Calculated properties

Formula, Method, Closest atomic contact across the interface [Å], Interface dipole (ID) [eV]
Ir₂Si(001)/Sr₂Ge(001) junction, r2SCAN+rVV10, 2.48, 2.77
Ta(100)/t-ZrO₂(001) junction, r2SCAN+rVV10, 1.99, -0.35
MoSi₂(001)/Cu₃VSe₄(100) junction, r2SCAN+rVV10, 2.25, 0.307
Sr₂Nb₅O₉(001)/SrAs(101̄0) junction, r2SCAN+rVV10, 2.55, 0.28